Computed values

formula	symmetry	method	remark	result
SnTaNbO6	#8	Hartree-Fock	doubtful: it relaxed to a cell whose proportions differ from the given one's by over 8%	cell volume 301.3 Å³; number of atoms in the cell 18
Hf4Zr2CS5	#8	DFT-PBE	-	cell volume 405.2 Å³; number of atoms in the cell 24
Na2ZnPd2O6	C2/m	DFT-r2SCAN	-	cell volume (Z = 2) 258.5 Å³
Pb24NiSn7Te32	#160	r²SCAN+rVV10	-	cell volume (hexagonal axes, Z = 3) 6467 Å³
MnTiO3	#161	MACE-MPA-0 (machine-learned potential)	-	cell volume (hexagonal axes, Z = 6) 343.6 Å³; volume per atom 11.45 Å³
Ga2Al10AsP7Sb4	Cm	DFT-PBEsol	-	cell volume (Z = 2) 1120 Å³
NaOsO3	#167	DFT-r2SCAN	-	cell volume (hexagonal axes) 327.3 Å³; number of formula units Z 6; volume per atom 10.91 Å³
Sb2S3	#11	r²SCAN+rVV10	-	cell volume (10 atoms) 250.1 Å³; volume per atom 25.01 Å³
Ta2W3Ti2	#166	DFT-r2SCAN	-	cell volume (hexagonal axes, 21 atoms) 346.7 Å³; volume per atom 16.51 Å³
Ni2Pd11Sb2	#12	DFT-r2SCAN	-	cell volume (30 atoms) 453.3 Å³
Cu2ZnMn(AsO4)2	#2	r²SCAN+U	-	cell volume (Z = 2) 340.8 Å³; volume per atom 12.17 Å³
ScAgTe2	#164	HSE06+D3	-	cell volume 103.9 Å³; number of formula units Z 1
ScRuNiZn	#216	DFT-r2SCAN	-	cell volume (Z = 4) 225.7 Å³; volume per atom 14.11 Å³
SnCd4Se5	#82	DFT (LDA)	-	cell volume 582.5 Å³; number of formula units Z 2
ordered PbTe0.75Se0.25	#215	DFT (LDA)	-	cell volume (8 atoms) 346.9 Å³
ScPt7	#225	DFT-PBEsol	-	cell volume 488.6 Å³; number of atoms in the cell 32; volume per atom 15.27 Å³